First-principles data

Crystal	Symmetry	Case	Method	Remark	Energy measured from that of the C222 ordering with an unlike-pair fraction of 100% [meV per atom]
ZrLi2Rb2S4	C222	C222 atomic arrangement with 50% mixed pairs	DFT-HSE06	doubtful: it includes the strain energy of another functional's geometry	-2.417